Simulation summary

Crystal & Symmetry & Case & Method & Result \\
\hline
MgIrSn & Pnma & - & r²SCAN & ratio of absorption cross-section to particle volume for a small sphere suspended in water at wavelengths of 400 to 700 nm 19 μm²/μm³; ratio of absorption cross-section to particle volume for a small sphere suspended in water at wavelengths of 700 to 1350 nm 7.3 μm²/μm³ \\
L10 MnGa & - & - & revTPSS & formation energy per atom -0.25 eV/atom \\
La2ScIr4As3 & P-4m2 & - & r²SCAN & density of states at the Fermi level with spin-orbit coupling 0.45 per eV per atom \\
RuAl$_2$ & I4/mmm & ε_[110] = -1.5%, uniaxial & MACE-MPA-0 (machine-learned potential) & min. optical phonon freq. at Γ (imag. as negative) 232.7 cm^-1 \\
Rb$_3$Tl$_2$Br$_9$ & P$\bar{3}$m1 & - & HSE & calculated minimum direct band gap 0.86 eV; calculated band gap in the presence of spin-orbit coupling 0.68 eV; calculated E$_g$^dir (with SOC) 0.74 eV \\
CaY$_2$Ir$_2$GeSi$_2$ & Cmcm & (001) surface plane & r²SCAN & surface energy 1.11 J/m² \\
La$_2$SnO$_5$ & Pbam & - & r²SCAN & DOS effective mass m$_d$* of the conduction band 0.44 m_0; 300 K effective density of conduction-band states N$_C$ 7.2e+18 per cm³; energy offset of the second conduction band from the first 0.26 eV; valence-band hole effective mass 2.3 m_0; m*$_{DOS}$,h 3.7 m_0; effective density of states for holes at T = 300 K 1.8e+20 per cm³ \\
CoFe(PO4)2 & P1 & - & HSE & largest absolute integrated magnetization in any Fe atomic sphere 4.01 μ_B; largest absolute integrated magnetization in any Co atomic sphere 3.16 μ_B; largest absolute integrated magnetization in any O atomic sphere 0.11 μ_B \\